First-principles data

In₂SnTe in I-42d, (101) slab, top layer a half layer of In, then Te, from the bulk band edges by r²SCAN+rVV10 -> surface electron affinity χ 4.70 eV
Cu₂S₃SeSnZn in P1, (11-1) slab, top layer Cu, then SnS₂, from the bulk band edges by hybrid DFT (HSE06) -> surface electron affinity χ 4.47 eV
BaBiIO₂ in Cmcm, (010) slab, top layer a half layer of I, then Ba and Bi, from the bulk band edges by hybrid DFT (HSE06) -> surface electron affinity χ 3.11 eV
YAP (AlO₃Y), (001) slab, top layer 2 O, then O, from the bulk band edges by hybrid DFT (HSE06) -> surface electron affinity χ 0.16 eV
CF-type Al₂CaO₄, (100) slab, top layer Ca, then O, from the bulk band edges by hybrid DFT (HSE06) -> surface electron affinity χ -1.10 eV
C8H4O4Sn in C2, (001) surface, ending in H over H and C, from the bulk band edges by r²SCAN+rVV10 -> surface electron affinity χ 2.57 eV
Au₂CuF₈ in P2₁/c, (010) slab, top layer F, then Au, from the bulk band edges by hybrid DFT (HSE06) -> surface electron affinity χ 7.23 eV
BNa₃S₃ in C2/c, (10-1) slab, top layer Na, then S, from the bulk band edges by hybrid DFT (HSE06) -> surface electron affinity χ 1.75 eV
InGeTe3 in P-31m, (10-11) surface, ending in Te over In, from the bulk band edges by hybrid DFT (HSE06) -> surface electron affinity χ 4.56 eV
BrClHNa in Cm, (010) slab, 4.4 Å film by DFT (r2SCAN) -> surface electron affinity χ 1.78 eV
Mg₅Se₄Te in I-4m2, (001) slab, top layer a half layer of Te, then Mg, from the bulk band edges by r²SCAN+rVV10 -> surface electron affinity χ 4.72 eV
AsIn₄P₃ in Amm2, (100) slab, top layer In₂P₂, then In₂AsP, from the bulk band edges by r²SCAN+rVV10 -> surface electron affinity χ 4.51 eV
BiRhO3 in Pnma, (001) surface, 8.0 Å film by DFT (r2SCAN) -> surface electron affinity χ 3.84 eV
CrMoO₇V in P-1, (010) slab, top layer O, then CrO₂, from the bulk band edges by r²SCAN+U -> surface electron affinity χ 4.48 eV
F₆InSc in R-3, (01-12) slab, top layer a half layer of F, then 2 F and ScIn, from the bulk band edges by DFT (r2SCAN) -> surface electron affinity χ 4.18 eV
Be₂GeP₄Sn in I-4, (001) slab, top layer a half layer of P, then BeGe, from the bulk band edges by DFT (r2SCAN) -> surface electron affinity χ 4.49 eV
AgAs₂In₃S₂ in P-4m2, (114) slab, top layer AgAs2In3S2, then AgAs2In3S2, from the bulk band edges by r²SCAN+rVV10 -> surface electron affinity χ 5.12 eV
La₂Se₃ in P2₁/m, (010) slab, 10.6 Å film by DFT (LDA) -> surface electron affinity χ 4.41 eV
chalcopyrite ZnSiAs2 in I-42d, (001) surface, ending in half a plane of As over ZnSi, from the bulk band edges by DFT (r2SCAN) -> surface electron affinity χ 3.97 eV
CCsFO₃Pb in P-6m2, (0001) slab, top layer PbCO₃, then CsF, from the bulk band edges by DFT (r2SCAN) -> surface electron affinity χ 2.25 eV
C₈H₁₂Li₂N₂O₁₃ in P2₁/m, (010) slab, top layer HO₂ (out of C₂HO₂), then 2 H, 2 C (out of C₂HO₂), O, O, O, 2 C, 3 H, Li₂O₃N₂, 3 H, 2 C, O, O, O and C₂HO₂, from the bulk band edges by r²SCAN+rVV10 -> surface electron affinity χ 5.51 eV
Ba₃N₇P₃ in P2/c, (010) slab, top layer 2 Ba, then N, from the bulk band edges by DFT (r2SCAN) -> surface electron affinity χ -1.11 eV
CaFe2O4-type CaGa₂O₄, (100) slab, top layer Ca, then O, from the bulk band edges by DFT (r2SCAN) -> surface electron affinity χ 1.29 eV
BiIn₂SbTe₆ in Pm, nanosheet, 2 layers by rev-vdW-DF2 (remark: doubtful) -> surface electron affinity χ 4.88 eV